{"formula": "cubic SrTiO3", "sg": "Pm-3m", "xc": "PBEsol", "direction-averaged optical dielectric constant": 6.357, "long-wavelength index of refraction (isotropic average)": 2.521, "Δn (n_e − n_o)": 0.000, "measured": "electronic permittivity = 5.2 (perovskite), refractive index = 2.38 (cubic, at 656.3 nm); SrTiO3 (phase not stated): size of the birefringence = 0.0024 (single crystal, fully 18O-substituted, approximate low-temperature maximum, under 1.40 kV/cm along [110], rotating analyzer)"}
{"formula": "Ba2 O6 Pb1 Ti1", "sg": "Fm-3m, no. 225", "xc": "PBEsol", "direction-averaged optical dielectric constant": 6.142}